- NaFeMoO5 (P3m1): LDA+U spin-spiral twist rate from the generalised Bloch theorem 362 ° per nm